Compound, Space group, System, Theory, Remark, Result
barium sulfide (100) (Fm-3m) with a nickel arsenide (10-10) (P6₃/mmc) overlayer, -, -, r2SCAN+rVV10 with HSE06 band edges, this method failed a lab check: a barrier's change between two metals on one substrate, n-type Schottky barrier height 1.59 eV; p-type Schottky barrier height 1.48 eV
C₄H₄Br₂CuN₈O₆, P2₁/c, -, r2SCAN+rVV10, -, incompressibility 32 GPa
MgW₆O₁₂, R3, temperature: 300, r2SCAN, -, "maximum directional lattice thermal conductivity at 300 K from the Boltzmann transport equation with r2SCAN 15.21 W/(m K); κL (avg., isotopically pure, 300 K, r2SCAN-BTE) 10.75 W/(m K); four-phonon contribution to the total scattering rate of heat-carrying phonons at 300 K (BTE, r2SCAN) 2.0 %; mean free path above which phonons carry half of the heat at 300 K (Boltzmann transport, r²SCAN) 185.3 nm; BTE-calculated LTC along the a axis at 300 K using r2SCAN 8.46 W/(m K); lattice thermal conductivity along the b axis at 300 K (BTE, r2SCAN) 8.46 W/(m K)"
magnesium scandium selenide spinel, -, holes in the valence band, HSE06 + SOC, -, thermopower at 600 K for a doping level of 1e+18 cm⁻³ 599 μV K⁻¹; thermopower at 600 K for a doping level of 1e+19 cm⁻³ 401 μV K⁻¹; thermopower at 600 K for a doping level of 1e+20 cm⁻³ 212 μV K⁻¹; thermopower at 600 K for a doping level of 1e+21 cm⁻³ 73 μV K⁻¹
ScSe₂, C2/m, 300 K, r2SCAN, -, 50% thermal conductivity accumulation frequency 51 cm-1; 90% thermal conductivity accumulation frequency 140 cm-1
Ca₂Pd₃Pt₃Al₄, Cmmm, -, r2SCAN, -, average distance between Pd and its 8 nearest neighbours 2.667 Å
TaNi₁₂Ge₃, P4/mmm, -, r2SCAN, -, average Ta Bader charge 1.37 e; average Ni Bader charge -0.16 e; average Ge Bader charge 0.19 e
rhombohedral samarium oxyfluoride, -, "O-site N, in the growth regime where the defect forms most readily", r2SCAN with HSE06 band edges, further charges may be stable, charge-state +3 formation energy (EF at the VB maximum) -3.04 eV; charge-state +2 formation energy (EF at the VB maximum) -1.72 eV; charge-state +1 formation energy (EF at the VB maximum) 0.56 eV; charge-state 0 formation energy (EF at the VB maximum) 2.09 eV; charge-state -1 formation energy (EF at the VB maximum) 4.41 eV